Calculated properties

compound & symmetry & functional & remark & result \\
\hline
CsLiZrSe$_{3}$ & P2$_{1}$/m, no. 11 & r2SCAN+rVV10 & - & hole mass (along [101]) 0.56 m_e; hole mass (along b) 0.82 m_e; hole mass (at 4° from [10−1]) 23 m_e \\
HfZr$_{2}$Ni$_{2}$Pd$_{2}$Sb$_{4}$ & Pm, no. 6 & r2SCAN meta-GGA & - & states at Fermi level with spin-orbit coupling 0.27 per eV per atom \\
Ca$_{5}$AuZn$_{4}$ & P4/mmm, no. 123 & r2SCAN meta-GGA & - & reflectance (450 nm) 49 %; reflectance (550 nm) 49 %; reflectance (633 nm) 55 %; reflectance (650 nm) 63 % \\
SrCuIn & C2/m, no. 12 & r2SCAN meta-GGA & - & elastic constant (C11) 52.6 GPa; elastic constant (C12) 42.2 GPa; elastic constant (C13) 18.6 GPa; elastic constant (C22) 68.6 GPa; elastic constant (C23) 23.6 GPa; elastic constant (C33) 54.5 GPa \\
kurgantaite (SrCaB$_{5}$O$_{9}$Cl·H$_{2}$O) & - & HSE06 hybrid DFT & - & theoretical least direct gap 7.32 eV; theoretical band gap with spin-orbit coupling 7.15 eV \\
Ga$_{8}$P$_{2}$As$_{4}$BiSb & I$\bar{4}$2m, no. 121 & DFT (PBEsol) & - & energy of mixing from Ga4PAs2Sb and Ga4PAs2Bi in the P-4m2 structure 0.897 meV/atom \\
Mo2Co3Ni & P-6m2 & r2SCAN meta-GGA & doubtful & volume 12.5 Å³/atom \\
TiGeTe$_{4}$ & Cmc2$_{1}$, no. 36 & strained cells' levels (r2SCAN, without spin-orbit coupling) & - & holes' deformation potential 1.6 eV \\